{"formula": "C22H14N2", "sg": "P2_1/c, #14", "xc": "HSE06+D3", "volume of the unit cell (Z = 2) [Å³]": 705.9}
{"formula": "zinc germanium nitride", "sg": "R3m, #160", "xc": "DFT-r2SCAN", "volume of the unit cell (hexagonal axes, Z = 3) [Å³]": 138.4}
{"formula": "VW2MoSi8", "sg": "Cmmm, #65", "xc": "optB86b-vdW", "volume of the unit cell (Z = 2) [Å³]": 321.1}
{"formula": "PbCuHfO4", "sg": "I4mm", "xc": "DFT-PBEsol", "volume of the unit cell [Å³]": 182.7, "number of formula units Z": 2}
{"formula": "SbS2", "sg": "C2/m, #12", "xc": "r²SCAN+rVV10", "volume of the unit cell (Z = 4) [Å³]": 302.0, "volume per atom [Å³]": 25.16}
{"formula": "CdZn3S2Te2", "sg": "P3m1", "xc": "Stillinger-Weber (force field)", "volume of the unit cell (8 atoms) [Å³]": 201.4}
{"formula": "cubic magnesium hexafluorozirconate", "xc": "DFT-PBE", "volume of the unit cell [Å³]": 525.4, "number of atoms in the cell": 32}
{"formula": "WMoN2", "sg": "Pmm2, #25", "xc": "DFT (LDA)", "volume of the unit cell [Å³]": 39.34, "number of formula units Z": 1}
{"formula": "Ta2Nb7", "sg": "C2/m, #12", "xc": "HSE12s", "volume of the unit cell (18 atoms) [Å³]": 322.3}
{"formula": "HfZr2TiS8", "sg": "P2", "xc": "HSE06+D3", "volume of the unit cell [Å³]": 265.9, "number of formula units Z": 1}
{"formula": "Zn6Ti13O32", "sg": "R3", "xc": "r²SCANh", "volume of the unit cell (hexagonal axes) [Å³]": 1753, "number of atoms in the cell": 153}
{"formula": "Ca3STe2", "sg": "P-3m1", "xc": "DFT-r2SCAN", "volume of the unit cell [Å³]": 175.4, "number of atoms in the cell": 6, "volume per atom [Å³]": 29.23}
{"formula": "Y2AgGa", "sg": "Amm2", "xc": "DFT-HSE06", "volume of the unit cell (Z = 2) [Å³]": 195.5}
{"formula": "Ag2NaIrH6", "sg": "Fm-3m, #225", "xc": "DFT-PBEsol", "volume of the unit cell [Å³]": 383.8, "number of formula units Z": 4, "volume per atom [Å³]": 9.595}
{"formula": "SrCo2", "sg": "Fd-3m, #227", "xc": "DFT-r2SCAN", "volume of the unit cell (24 atoms) [Å³]": 417.8}
{"formula": "ZrIn3", "sg": "I4/mmm, #139", "xc": "SevenNet-0 (machine-learned potential)", "volume of the unit cell [Å³]": 182.8, "number of atoms in the cell": 8}
{"formula": "LaLuAl2O6", "sg": "P-3m1, #164", "xc": "DFT-PBEsol", "volume of the unit cell [Å³]": 123.0, "number of formula units Z": 1}
{"formula": "Sc2GaN3", "sg": "C2/m", "xc": "DFT-r2SCAN", "volume of the unit cell (Z = 4) [Å³]": 258.3}
{"formula": "LiCaN", "sg": "Pnma, #62", "xc": "r²SCAN+rVV10", "volume of the unit cell (12 atoms) [Å³]": 168.4}
{"formula": "ScAlN2", "sg": "P3m1, #156", "xc": "DFT-PBEsol", "volume of the unit cell [Å³]": 48.89, "number of formula units Z": 1}
{"formula": "CdZn2S3", "sg": "I-4m2, #119", "xc": "rev-vdW-DF2", "volume of the unit cell (12 atoms) [Å³]": 262.3, "volume per atom [Å³]": 21.86}
{"formula": "Ga2BAs3", "sg": "P3m1, #156", "xc": "DFT-PBE", "volume of the unit cell [Å³]": 123.6, "number of atoms in the cell": 6}
{"formula": "Mg6Bi3As", "sg": "R-3, #148", "xc": "DFT-r2SCAN", "volume of the unit cell (hexagonal axes) [Å³]": 1768, "number of atoms in the cell": 60}
{"formula": "hexagonal perovskite Ba5Ta4O15", "xc": "DFT-HSE06", "volume of the unit cell [Å³]": 344.1, "number of formula units Z": 1, "volume per atom [Å³]": 14.34}
{"formula": "PtSn4", "sg": "Ccce, #68", "xc": "DFT-PBEsol", "volume of the unit cell [Å³]": 494.9, "number of atoms in the cell": 20}
{"formula": "BaLaPd2", "sg": "Pmmn, #59", "xc": "r²SCAN+rVV10", "volume of the unit cell (Z = 2) [Å³]": 220.6}
{"formula": "Ti2Sn3O10", "sg": "Cmmm, #65", "xc": "DFT-r2SCAN", "volume of the unit cell (60 atoms) [Å³]": 685.3}
{"formula": "TlNiGaF6", "sg": "P312, #149", "xc": "PET-OMat-S (machine-learned potential)", "volume of the unit cell [Å³]": 150.4, "number of formula units Z": 1}
{"formula": "Pd3In2", "sg": "R-3m, #166", "xc": "LAK", "volume of the unit cell (hexagonal axes) [Å³]": 281.5, "number of formula units Z": 3}
{"formula": "Ca2Ni3P", "sg": "R-3m, #166", "xc": "DFT-PBEsol", "volume of the unit cell (hexagonal axes) [Å³]": 263.8, "number of formula units Z": 3}
{"formula": "Zr3CN2", "sg": "P-3m1, #164", "xc": "DFT-PBEsol", "volume of the unit cell [Å³]": 72.70, "number of formula units Z": 1}
{"formula": "ZrSSe", "sg": "P-3m1, #164", "xc": "DFT (LDA)", "volume of the unit cell [Å³]": 132.6, "number of atoms in the cell": 6}